Calculated properties

r2SCAN run on K2NaLiBe2F8 in #164 finished: density = 2.68 g/cm³, energy above competing phases = 44 meV/atom, cohesive energy = 4.62 eV/atom
r2SCAN+U run on LiCr2F6 in #15 finished: volume = 11.1 Å³/atom
r2SCAN+rVV10 run on HgCdSiTe4 in I-4 finished: volume = 32.1 Å³/atom
r2SCAN+rVV10 run on Ga4TeSe3 in P3m1, neutral Ga vacancy (site 1 of 4), 32-atom cell finished: calculated widest gap near the Fermi level = 0.387 eV, calculated gap between filled and empty levels = 0.000 eV
r2SCAN+U+rVV10 run on FeBr3 in #58 finished: density = 4.75 g/cm³, energy above competing phases = 59 meV/atom; vs experimental value: FeBr3 (hexagonal, R-3): density 4.5 g/cm³
SevenNet-0 (machine-learned potential) run on PbBi2ZrO6 in #25 finished: lowest optical phonon at the zone centre (negative if imaginary) = -213.9 cm⁻¹
r2SCAN run on orthorhombic ZnSiN2 in Pna21 finished: volume = 10.3 Å³/atom
PBEsol run on Sn4Te3Se in #221 finished: volume = 29.8 Å³/atom
r2SCAN run on LuYRuPt in #216 finished: formation energy = -0.86 eV/atom
PBEsol run on B2 CdAg, in the unit cell of MgAg finished: density of states within about 0.2 eV of the Fermi level = 0.245 states/eV per atom, mean Fermi velocity = 14.73 10⁵ m/s, shear modulus (Hill average) = 23.61 GPa, Young's modulus (Hill average) = 66.21 GPa, elastic constant C11 = 116.8 GPa, elastic constant C12 = 110.7 GPa
GW (G0W0 from PBEsol) run on BeTe in F-43m, +1% uniaxial strain along [111], other dimensions held finished: calculated smallest direct gap = 4.491 eV; vs experimental value: unstrained BeTe (zinc blende, F-43m): smallest direct gap 4.1 eV (300 K, optical reflection)
HSE06 run on Cs2ZrSeCl4 in #63 finished: calculated band gap = 2.13 eV
r2SCAN run on TiW4C5 in #166, spin-unpolarized finished: density = 13.61 g/cm³, cohesive energy = 7.79 eV/atom, states at Fermi level = 0.14 per eV per atom
PBE run on Y2Te3 in #166 finished: formation energy = -1.39 eV/atom
PBEsol with the coupling to phonons run on ThCuTl in #186 finished: Sommerfeld coefficient γ = 3.90 mJ/(mol K²)
HSE06 run on MgV3O6 in P1 finished: band gap by HSE06 = 1.69 eV
HSE06 run on SrMgSi in #62 finished: calculated band gap = 0.36 eV
r2SCAN run on Hg3TiMoO2F8 in #4 finished: formation energy = -2.41 eV/atom
PBEsol run on InBP2 in #166 finished: lowest optical phonon at the zone centre (negative if imaginary) = -25.74 cm⁻¹
r2SCAN run on OsAl2 in P6222 finished: net magnetic moment = 0.00 μB/atom
r2SCAN run on ScSbO4 in #65 finished: electronic permittivity = 4.14, lowest optical vibration at Γ = 125 cm⁻¹, highest vibration at Γ, with the longitudinal shift = 837 cm⁻¹
r2SCAN run on Y3Ni3Bi2Sb in #156 finished: calculated least direct gap = 1.05 eV
HSE06 run on KAuSe in #63 finished: calculated least direct gap = 3.15 eV
HSE06 run on KClF4 in #140 finished: calculated band gap = 5.51 eV